r²SCAN+U run on CuMn3Cr2(PO4)6 (space group P1) finished: nearest-neighbour P–O distance = 1.49 angstrom, nearest-neighbour Mn–O distance = 1.85 angstrom, nearest-neighbour Cu–O distance = 1.89 angstrom, nearest-neighbour Cr–O distance = 2.00 angstrom
r2SCAN run on hexagonal Nb₂BAs (space group P6₃/mmc) finished: nearest-neighbour Nb–B distance = 2.30 angstrom, nearest-neighbour Nb–As distance = 2.65 angstrom
r2SCAN run on RhPdBi2 (space group P-3m1) finished: nearest-neighbour Rh–Bi distance = 2.79 angstrom, nearest-neighbour Rh–Pd distance = 2.83 angstrom
r2SCAN run on monoclinic TlCoMnSe₃ (space group P2₁/m) finished: nearest-neighbour Co–Se distance = 2.38 angstrom, nearest-neighbour Mn–Se distance = 2.51 angstrom, nearest-neighbour Tl–Se distance = 3.29 angstrom
r2SCAN run on tetragonal YVO₄ (space group P4/nbm) finished: nearest-neighbour V–O distance = 1.73 angstrom, nearest-neighbour Y–O distance = 2.37 angstrom
r²SCAN+U run on monoclinic Pb₂CdPuO₆ (space group C2/m) finished: nearest-neighbour Pu–O distance = 1.87 angstrom, nearest-neighbour Cd–O distance = 2.26 angstrom, nearest-neighbour Pb–O distance = 2.41 angstrom
r2SCAN run on tetragonal La₂Pd₃Al₄Ge (space group P4̄m2) finished: nearest-neighbour Pd–Al distance = 2.47 angstrom, nearest-neighbour Al–Ge distance = 2.60 angstrom, nearest-neighbour La–Al distance = 3.32 angstrom
r2SCAN run on monoclinic K₂SrZn₂O₄ (space group C2/m) finished: nearest-neighbour Zn–O distance = 1.88 angstrom, nearest-neighbour Sr–O distance = 2.51 angstrom, nearest-neighbour K–O distance = 2.70 angstrom
r2SCAN run on monoclinic La₂Sc₃Pt₄ (space group P2₁/c) finished: nearest-neighbour Sc–Pt distance = 2.73 angstrom, nearest-neighbour La–Pt distance = 2.99 angstrom
r2SCAN run on monoclinic Ba₂CaTaO₆ (space group C2/m) finished: nearest-neighbour Ta–O distance = 1.99 angstrom, nearest-neighbour Ca–O distance = 2.29 angstrom, nearest-neighbour Ba–O distance = 2.75 angstrom
r2SCAN run on monoclinic Ta₂CoIrGe₂ (space group Pm) finished: nearest-neighbour Co–Ge distance = 2.43 angstrom, nearest-neighbour Ta–Co distance = 2.43 angstrom, nearest-neighbour Ir–Ge distance = 2.55 angstrom, nearest-neighbour Ta–Ir distance = 2.55 angstrom
r2SCAN run on tetragonal Ba₄Ca₅ (space group I4/mmm) finished: Ca–Ca nearest-neighbor distance = 3.98 angstrom, nearest-neighbour Ba–Ca distance = 4.13 angstrom
r2SCAN run on YScPdAu (space group Amm2) finished: nearest-neighbour Y–Pd distance = 2.77 angstrom, nearest-neighbour Sc–Au distance = 2.88 angstrom
r2SCAN run on tetragonal VAlAsO (space group P4/nmm) finished: nearest-neighbour Al–O distance = 1.95 angstrom, nearest-neighbour V–As distance = 2.50 angstrom
r2SCAN run on tetragonal CaTiO₃ perovskite finished: nearest-neighbour Ti–O distance = 1.94 angstrom, nearest-neighbour Ca–O distance = 2.43 angstrom
r2SCAN run on tetragonal YPd₂Ge₂ (space group I4/mmm) finished: Ge–Ge nearest-neighbor distance = 2.42 angstrom, nearest-neighbour Pd–Ge distance = 2.50 angstrom, nearest-neighbour Y–Ge distance = 3.23 angstrom
r²SCAN+U run on La2Ti3VO10 (space group C222) finished: nearest-neighbour Ti–O distance = 1.82 angstrom, nearest-neighbour V–O distance = 1.95 angstrom, nearest-neighbour La–O distance = 2.42 angstrom
r2SCAN run on cubic ScNi₄Sn (space group F4̄3m) finished: Ni–Ni nearest-neighbor distance = 2.42 angstrom, nearest-neighbour Ni–Sn distance = 2.83 angstrom, nearest-neighbour Sc–Ni distance = 2.83 angstrom
r2SCAN run on tetragonal Sr₂PdPt₄Sb₃ (space group P4̄m2) finished: nearest-neighbour Pt–Sb distance = 2.57 angstrom, nearest-neighbour Pd–Pt distance = 2.68 angstrom, nearest-neighbour Sr–Pd distance = 3.45 angstrom
r²SCAN+rVV10 run on CuSe2Br (space group P21/c) finished: Se–Se nearest-neighbor distance = 2.31 angstrom, nearest-neighbour Cu–Se distance = 2.35 angstrom, nearest-neighbour Cu–Br distance = 2.42 angstrom
r2SCAN run on tetragonal Mo₅Ge₃ (space group I4/mcm) finished: Ge–Ge nearest-neighbor distance = 2.48 angstrom, Mo–Mo nearest-neighbor distance = 2.48 angstrom, nearest-neighbour Mo–Ge distance = 2.58 angstrom
r²SCAN+rVV10 run on monoclinic Na₂PdBr₆ (space group P2₁/c) finished: nearest-neighbour Pd–Br distance = 2.49 angstrom, nearest-neighbour Na–Br distance = 2.96 angstrom
r²SCAN+U run on triclinic TlFePaO₅ (space group P1̄) finished: nearest-neighbour Fe–O distance = 1.86 angstrom, nearest-neighbour Pa–O distance = 2.09 angstrom, nearest-neighbour Tl–O distance = 2.35 angstrom
r2SCAN run on rhombohedral Cs₃La₃PuO₈ (space group R3̄m) finished: nearest-neighbour Pu–O distance = 2.27 angstrom, nearest-neighbour La–O distance = 2.43 angstrom, nearest-neighbour Cs–O distance = 3.15 angstrom
r2SCAN run on cubic Li₂AuGe (space group F4̄3m) finished: nearest-neighbour Li–Au distance = 2.67 angstrom, nearest-neighbour Li–Ge distance = 2.67 angstrom, Li–Li nearest-neighbor distance = 2.67 angstrom
r²SCAN+rVV10 run on monoclinic Bi₃AsS₃ (space group P2₁/m) finished: nearest-neighbour Bi–S distance = 2.57 angstrom, nearest-neighbour Bi–As distance = 2.86 angstrom
r2SCAN run on trigonal KNbMoO₆ (space group P3) finished: nearest-neighbour Mo–O distance = 1.81 angstrom, nearest-neighbour Nb–O distance = 1.87 angstrom, nearest-neighbour K–O distance = 2.74 angstrom
r²SCAN+U run on TlPbUBr6 (space group P-31c) finished: nearest-neighbour U–Br distance = 2.93 angstrom, nearest-neighbour Pb–Br distance = 3.04 angstrom, nearest-neighbour Tl–Br distance = 3.34 angstrom
r2SCAN run on Nb2FePt9 (space group P4/mmm) finished: nearest-neighbour Nb–Pt distance = 2.72 angstrom, Pt–Pt nearest-neighbor distance = 2.78 angstrom, nearest-neighbour Fe–Pt distance = 2.79 angstrom
r²SCAN+rVV10 run on triclinic C₁₂H₁₄O₄S₃ (space group P1̄) finished: nearest-neighbour C–H distance = 1.08 angstrom, C–C nearest-neighbor distance = 1.38 angstrom, nearest-neighbour O–S distance = 1.44 angstrom, nearest-neighbour C–S distance = 1.73 angstrom
r2SCAN run on tetragonal Cu₂PaF₈ (space group I4̄2m) finished: nearest-neighbour Cu–F distance = 2.01 angstrom, nearest-neighbour Pa–F distance = 2.16 angstrom
r2SCAN run on tetragonal TiPtCuAu (space group I4̄m2) finished: nearest-neighbour Pt–Cu distance = 2.74 angstrom, nearest-neighbour Ti–Au distance = 2.74 angstrom, nearest-neighbour Ti–Pt distance = 2.74 angstrom